Simulation summary

formula  space group  case  method  median free path (heat carriers) [nm]  median speed (heat carriers) [km/s]  median lifetime (heat carriers) [ps]
Rb2NaMnF6  I4/mmm  300 K  r2SCAN+U  12  2.3  4.7
ordered ZnSe0.5S0.5  P3m1  300 K  DFT-r2SCAN  260  2.4  84
BaSrTa2O7  Immm  600 K  DFT-r2SCAN  5.1  2.6  1.9
CdBeTe2  Pna21  at 300 K  r2SCAN+rVV10  240  1.8  95
BaLa2PtO5  P4/mbm  300 K  DFT-r2SCAN  7.8  2.2  4.5